trigonal NiPtGeO6 in P-31c, temp. 300 K; r²SCAN+U; median heat-carrier MFP: 60 nm; v_median of heat-carrying phonons: 3.0 km/s; thermal-conductivity-weighted median phonon lifetime: 19 ps
cubic Ba2ZnRhO6 (barium zinc rhodium oxide) in Fm-3m, temp. 600 K; DFT-r2SCAN; median heat-carrier MFP: 5.3 nm; v_median of heat-carrying phonons: 2.8 km/s; thermal-conductivity-weighted median phonon lifetime: 2.1 ps
monoclinic Gd2SiO5 (gadolinium oxyorthosilicate) in C2/c, temp. 300 K; DFT-r2SCAN; median heat-carrier MFP: 31 nm; v_median of heat-carrying phonons: 2.5 km/s; thermal-conductivity-weighted median phonon lifetime: 11 ps
orthorhombic Ba2LaAlS5 (barium lanthanum aluminum sulfide) in Cmc21, temp. 300 K; r²SCAN+rVV10; median heat-carrier MFP: 24 nm; v_median of heat-carrying phonons: 2.0 km/s; thermal-conductivity-weighted median phonon lifetime: 12 ps